Computed values

When MnNiGe (P63/mmc) is calculated with PBEsol, the net moment is 0.88 μB per atom.

When GeMnZn (No. 129) is calculated with r2SCAN (remark: the magnetic order is undecided), the net moment is 0.00 μB per atom.

We ran r2SCAN on Al4TiY (No. 216) and found that its net moment is 0.16 μB per atom.

We ran r2SCAN+rVV10 on In4Bi3Sb (P4mm) and found that its net moment is 0.00 μB per atom.

When F6HfNi (No. 225) is calculated with r2SCAN+U, the net moment is 0.00 μB per atom.

When Gd2MnNi2 (No. 71) is calculated with LDA+U, the net moment is 2.38 μB per atom.

When HgO32Te8Zn7 (No. 5) is calculated with r2SCANh, the net moment is 0.00 μB per atom.

When Np2ONS (P3m1) is calculated with r2SCAN, the net moment is 1.40 μB per atom.